Simulation summary

According to r2SCAN, with faces that PET-OMat relaxed and DFT didn't, AcS (Fm-3m) has a nanoparticle formation energy at a size of 5 nm, from slabs relaxed only with a machine-learned interatomic potential of -2.174 eV per atom.